- Sr3SnS4 (Pmm2, #25): r2SCAN+rVV10 cell volume V 213.9 Å³, number of atoms in the cell 8
- ZnAl2S4 (Fd-3m): r2SCAN cell volume V (56 atoms) 1005 Å³
- BeOsGe (I4mm, #107): PBEsol cell volume V (6 atoms) 72.28 Å³
- spinel ZnCr2S4 (Fd-3m): PET-OMat-S (machine-learned potential) cell volume V (56 atoms) 1011 Å³
- Ga2ScAlO6 (Cm, #8): PBE cell volume V 223.4 Å³, number of formula units Z 2, volume per atom 11.17 Å³
- Cu4FeS10 (C2/m, #12): PBE cell volume V (Z = 2) 486.0 Å³, volume per atom 16.20 Å³
- Cd4Au4In3Sn (P-43m, #215): MS-PBEl cell volume V 276.4 Å³, number of formula units Z 1
- AgZrTe5 (Cmcm, #63): r2SCAN+rVV10 cell volume V (28 atoms) 890.7 Å³